DFT results

rutile TiO2 (P42/mnm, #136) by r²SCAN => volume of the unit cell (Z = 2) 62.40 Å³, volume per atom 10.40 Å³
cubic Al3Fe (Pm-3m, #221) by GGA-PBE (remark: doubtful) => cell volume 54.67 Å³, number of atoms in the cell 4
δ3-MoN by r²SCAN => unit-cell volume 160.8 Å³, number of atoms in the cell 16
orthorhombic SrCoIn4 (Cmcm, #63) by r²SCAN => cell volume 576.7 Å³, number of formula units Z 4
monoclinic AgGaO2 (C2/m, #12) by GGA-PBEsol => unit cell volume (Z = 2) 95.44 Å³, volume per atom 11.93 Å³
rhombohedral AgNiF3 (R-3c, #167) by r²SCAN+U => unit-cell volume (hexagonal axes, 30 atoms) 365.1 Å³
rhombohedral In6BAs7 (R3m, #160) by N12 => unit cell volume (hexagonal axes, 42 atoms) 1094 Å³
orthorhombic NaMgLa2 (Pmm2, #25) by HSE => unit cell volume (Z = 1) 135.1 Å³, volume per atom 33.78 Å³
ZrTi3Pd12 (P-3m1) by r²SCAN => unit cell volume (16 atoms) 241.3 Å³, volume per atom 15.08 Å³
Mo2S3Se (P3m1) by GFN1-xTB (tight binding) (remark: doubtful: it relaxed to a cell whose proportions differ from the given one's by over 8%) => unit cell volume 110.7 Å³, number of formula units Z 1
hexagonal ZrIrAl (P-62m, #189) by r²SCAN => unit cell volume 156.1 Å³, number of atoms in the cell 9
triclinic ZnCd2Al2Se6 (P1, #1) by r²SCAN => conventional cell volume (11 atoms) 291.0 Å³
2H-CuInO2 by PET-OMAD-S (machine-learned potential) => conventional cell volume 109.2 Å³, number of formula units Z 2
monoclinic WMo2VS8 (Cm, #8) by PBE+D3(BJ) => volume of the conventional unit cell 408.8 Å³, number of formula units Z 2, volume per atom 17.03 Å³
RbLi2BiBr3Cl3 (P1) by LDA => volume of the conventional unit cell 294.9 Å³, number of formula units Z 1
tetragonal LiAg2TaSe4 (I-4, #82) by r²SCAN => unit cell volume (16 atoms) 416.6 Å³, volume per atom 26.04 Å³
orthorhombic Li3Bi (Immm, #71) by GGA-PBE => cell volume (8 atoms) 156.1 Å³, volume per atom 19.51 Å³
rhombohedral Ti2ScN (R-3m, #166) by r²SCAN+rVV10 => unit cell volume (hexagonal axes) 178.9 Å³, number of atoms in the cell 12
tetragonal Ta9O21(PO4) (I-4, #82) by r²SCAN => conventional cell volume (70 atoms) 933.8 Å³
monoclinic CuGaSiTe2Se2 (C2, #5) by r²SCAN+rVV10 => cell volume 361.8 Å³, number of atoms in the cell 14
monoclinic HfSnSi2O8 (P2, #3) by MACE-MPA-0+D3(BJ) (machine-learned potential) => unit cell volume 132.8 Å³, number of formula units Z 1, volume per atom 11.07 Å³
ScAgSe2 (P3m1) by r²SCAN => cell volume V 95.45 Å³, number of formula units Z 1, volume per atom 23.86 Å³
BAs (P3m1) by rev-vdW-DF2 => unit cell volume 73.21 Å³, number of formula units Z 2
β-Sr2SiO4 (P21/c) by r²SCAN => unit cell volume 391.4 Å³, number of formula units Z 4